At the r2SCAN+rVV10 level, Cs3As2Cl9 (P-3m1, trigonal) shows an energy above hull of 0.0 meV/atom, a cohesive energy of 3.05 eV/atom and a density of 3.49 g/cm³.

According to DFT (r2SCAN), Cu2ZrTeSe2 (C2/m, monoclinic) has an energy above hull of 40 meV/atom, a cohesive energy of 4.25 eV/atom, a density of 6.27 g/cm³ and a formation energy with spin-orbit coupling of -0.782 eV/atom.

At the r2SCAN+rVV10 level, Ti4OTe9I4 (C2/c, monoclinic) shows an energy above hull of 0.0 meV/atom, a cohesive energy of 3.71 eV/atom, a density of 5.49 g/cm³ and a formation energy with spin-orbit coupling of -0.879 eV/atom.

According to r2SCAN+rVV10, KCdPuBr6 (P-31c, trigonal) has an energy above hull of 49 meV/atom, a cohesive energy of 3.27 eV/atom, a density of 4.60 g/cm³ and a formation energy with spin-orbit coupling of -1.610 eV/atom.

At the DFT (r2SCAN) level, La3Al4 (Cmcm, orthorhombic) shows an energy above hull of 73 meV/atom, a cohesive energy of 4.16 eV/atom and a density of 4.66 g/cm³.

At the DFT (r2SCAN) level, AcGaNpO6 (P312) shows an energy above hull of 4 meV/atom, a cohesive energy of 6.06 eV/atom, a density of 7.77 g/cm³ and a formation energy with spin-orbit coupling of -3.006 eV/atom.

According to r2SCAN+rVV10, Cs3RbMg2Br8 (P-3m1) has an energy above hull of 80 meV/atom, a cohesive energy of 3.19 eV/atom and a density of 3.46 g/cm³.

At the r2SCAN+rVV10 level, Cs5TaO4F2 (Amm2, orthorhombic) shows an energy above hull of 27 meV/atom, a cohesive energy of 4.71 eV/atom, a density of 5.11 g/cm³ and a formation energy with spin-orbit coupling of -2.598 eV/atom.

According to DFT (r2SCAN), Zn3AsP (P21/m, monoclinic) has an energy above hull of 86 meV/atom, a cohesive energy of 2.30 eV/atom and a density of 5.18 g/cm³.

According to r2SCAN+rVV10, Pb2CdBr6 (P-3) has an energy above hull of 28 meV/atom, a cohesive energy of 2.85 eV/atom, a density of 5.94 g/cm³ and a formation energy with spin-orbit coupling of -0.961 eV/atom.

According to DFT (r2SCAN), Ca3Ti2O7 (Pbcn, orthorhombic) has an energy above hull of 13 meV/atom, a cohesive energy of 6.36 eV/atom and a density of 3.80 g/cm³. Experiment gives Ca3Ti2O7 (Cmc21) a density of 3.75 g/cm³ (annealed at 1200 C).

At the r2SCAN+rVV10 level, Cs3La2US6 (C2/m, monoclinic) shows an energy above hull of 4 meV/atom, a cohesive energy of 4.98 eV/atom, a density of 4.83 g/cm³ and a formation energy with spin-orbit coupling of -2.037 eV/atom.

According to DFT (r2SCAN), VO2F (P212121, orthorhombic) has an energy above hull of 48 meV/atom, a cohesive energy of 5.40 eV/atom and a density of 3.15 g/cm³.

According to DFT (r2SCAN), Ba2CaV2O8 (R-3m, rhombohedral) has an energy above hull of 54 meV/atom, a cohesive energy of 6.02 eV/atom and a density of 4.62 g/cm³.

At the DFT (r2SCAN) level, TbZn3As3 (P63/mmc, hexagonal) (remark: 4f levels left out) shows an energy above hull of 0.0 meV/atom and a density of 6.44 g/cm³.

According to r2SCAN+U, Cs4Np3O10 (I4/mmm) has an energy above hull of 70 meV/atom and a density of 7.38 g/cm³.

According to r2SCAN+U+rVV10, Cs2MnCl4F2 (I4/mmm, tetragonal) has an energy above hull of 31 meV/atom and a density of 3.51 g/cm³.

According to r2SCAN+rVV10, TlPb3Br7 (C2/m, monoclinic) has an energy above hull of 58 meV/atom, a cohesive energy of 3.00 eV/atom, a density of 6.33 g/cm³ and a formation energy with spin-orbit coupling of -0.899 eV/atom.

At the DFT (r2SCAN) level, ZnS (R3m) shows an energy above hull of 0.0 meV/atom, a cohesive energy of 3.19 eV/atom and a density of 4.13 g/cm³. In the lab, ZnS (phase not stated) shows a cohesive energy of 3.16 eV per atom and a density of 4.09 g/cm³ (298 K, CVD).

According to r2SCAN+rVV10, C14H8BrFe2NO6S2 (P-1, triclinic) has an energy above hull of 312 meV/atom, a cohesive energy of 5.19 eV/atom and a density of 2.11 g/cm³.

According to r2SCAN+rVV10, CsCeCuS3 (Cmcm) has an energy above hull of 0.0 meV/atom, a cohesive energy of 4.71 eV/atom and a density of 4.55 g/cm³.

According to r2SCAN+U+rVV10, Rb2CrCl4F2 (Fmmm, orthorhombic) has an energy above hull of 75 meV/atom and a density of 3.09 g/cm³.

According to DFT (r2SCAN), NaBe2In3F8 (P-3m1) has an energy above hull of 63 meV/atom, a cohesive energy of 4.32 eV/atom and a density of 4.26 g/cm³.

At the r2SCAN+rVV10 level, LiPbInBr4 (P21/m, monoclinic) shows an energy above hull of 52 meV/atom, a cohesive energy of 3.01 eV/atom, a density of 5.10 g/cm³ and a formation energy with spin-orbit coupling of -1.068 eV/atom.

According to DFT (r2SCAN), Pb2InGaS5 (Cmc21) has an energy above hull of 3 meV/atom, a cohesive energy of 3.60 eV/atom, a density of 5.95 g/cm³ and a formation energy with spin-orbit coupling of -0.698 eV/atom.

According to DFT (r2SCAN), CsNp(AsO4)2 (P-3) has an energy above hull of 5 meV/atom, a cohesive energy of 4.83 eV/atom, a density of 4.72 g/cm³ and a formation energy with spin-orbit coupling of -2.030 eV/atom.

According to r2SCAN+rVV10, Cs2US3 (C2/m, monoclinic) has an energy above hull of 0.0 meV/atom, a cohesive energy of 4.48 eV/atom, a density of 5.11 g/cm³ and a formation energy with spin-orbit coupling of -1.676 eV/atom.

According to r2SCAN+rVV10, Sn2TeS3 (C2/m) has an energy above hull of 40 meV/atom, a cohesive energy of 3.51 eV/atom, a density of 4.97 g/cm³ and a formation energy with spin-orbit coupling of -0.395 eV/atom.

According to DFT (r2SCAN), NaCu3F7 (C2/c) has an energy above hull of 1 meV/atom, a cohesive energy of 3.77 eV/atom and a density of 4.41 g/cm³.

At the DFT (r2SCAN) level, KNaAmF6 (P-1, triclinic) shows an energy above hull of 10 meV/atom, a cohesive energy of 4.42 eV/atom, a density of 5.46 g/cm³ and a formation energy with spin-orbit coupling of -3.416 eV/atom.

At the DFT (r2SCAN) level, SrTaO2N (Cc, monoclinic) shows an energy above hull of 0.0 meV/atom, a cohesive energy of 6.72 eV/atom, a density of 7.96 g/cm³ and a formation energy with spin-orbit coupling of -2.675 eV/atom.

According to r2SCAN+rVV10, K4AgCl6 (P4/mnc) has an energy above hull of 22 meV/atom, a cohesive energy of 3.17 eV/atom and a density of 2.72 g/cm³.